Calculated properties

Mn2Ir4P (I4/mmm) by r²SCAN => formation energy -0.4 eV per atom